Computed values

Formula  Space group  Theory  Remark  Result
VNbO4  P-4m2  GGA-PBE  another spin order may be lower  total spin moment per formula unit 1.98 μB
tetragonal Ga₄GeSb₂Se  I4̄, No. 82  r2SCAN+rVV10  -  total spin moment 0.00 μB per formula unit
NaTbS2  R-3m  r²SCAN  other calculations of this phase find no net moment  magnetic moment per formula unit 6.0 μB
cubic La₂YO₄  Fd3̄m, No. 227  r²SCAN  -  magnetic moment 0.00 μB/formula unit
monoclinic Sc₅Al₃  C2/m, No. 12  r²SCAN  -  magnetic moment 0.28 μB/formula unit
orthorhombic BaCa₄Mg  Pmma, No. 51  r²SCAN  -  total spin moment 0.1 μB/formula unit
Ni2Cu3  R-3m  r²SCAN  other calculations of this phase find no net moment  magnetic moment 0.59 μB/formula unit
rhombohedral NaAg₂PuCl₆  R3̄, No. 148  r2SCAN+rVV10  -  total spin moment per formula unit 5.0 μB
rhombohedral Na₂Nb₄O₁₁  R3̄c, No. 167  r2SCANh  -  total magnetic moment 0.00 μB per formula unit
Nd2VO4(PO4)  Pc  r²SCAN  4f moments left out  magnetic moment 0.00 μB per formula unit
EuRhAl4Ge2  P4/mmm  r²SCAN  another spin order may be lower  total spin moment per formula unit 6.90 μB
rhombohedral Ta₂In₂CS₂  R3̄m, No. 166  vdW-DF3-opt2  -  magnetic moment 0.00 μB per formula unit
NiGa2S4  C2/m  DFT-LDA  -  magnetic moment 0.00 μB per formula unit
Mg7Be15Ga2Te24  P1  HSEsol  -  net magnetic moment per f.u. 0.00 μB
trigonal Sr₂LaFe₃O₉  P3̄m1, No. 164  r²SCAN  -  magnetic moment 0.00 μB per formula unit
tetragonal Zr₃Ga  I4̄, No. 82  GGA-PBE  -  total spin moment per formula unit 0.00 μB
cubic PuGe₃  Pm3̄m, No. 221  GGA-PBEsol  not the ground state  magnetic moment 4.83 μB per formula unit
rhombohedral Ag₂MoBr₆  R3̄, No. 148  r2SCAN+rVV10  -  total magnetic moment 2.00 μB/formula unit
CuMn2InTe4  I-42m  PBEsol+U  -  magnetic moment 0.00 μB per formula unit
trigonal Mg₂Ta₂O₅  P3̄, No. 147  r²SCAN  -  magnetic moment 0.00 μB/formula unit
monoclinic Rh₂Co₃Ni  C2/m, No. 12  GGA-PBEsol  another spin order may be lower  magnetic moment per formula unit 6.47 μB
tetragonal YSc₅In₄  P4/mmm, No. 123  r²SCAN  -  magnetic moment 0.00 μB per formula unit
MnRu2Bi  Fm-3m  DFT-LDA  another spin order may be lower  total magnetic moment per formula unit 4.03 μB
monoclinic HfMo₂Mn₉  Cm, No. 8  r²SCAN  -  magnetic moment 3.97 μB per formula unit
rhombohedral Ni₃CoTe₈  R3̄m, No. 166  r²SCAN  -  total spin moment per formula unit 0.00 μB
monoclinic Mn₂SSe  C2/m, No. 12  WC+SOC  -  net magnetic moment per f.u. 0.00 μB
Ir4Ni  C2/m  r²SCAN  another spin order may be lower  net magnetic moment per f.u. 0.77 μB
tetragonal CsMg₄As₃  P4/mmm, No. 123  r2SCAN+rVV10  -  total magnetic moment 0.00 μB/formula unit
orthorhombic MnPd₅Ni₆  Pmm2, No. 25  GGA-PBEsol  doubtful; another spin order may be lower  net magnetic moment 8.94 μB per formula unit
ZrMn2O6  P-31m  AM05+U+SOC  not the ground state  magnetic moment per formula unit 6.00 μB
tetragonal ZnSi₅P₄  I4/m, No. 87  r²SCAN  -  magnetic moment per formula unit 0.00 μB
Si2O3ClF  P1  r2SCAN+rVV10  -  net moment 0.00 μB/formula unit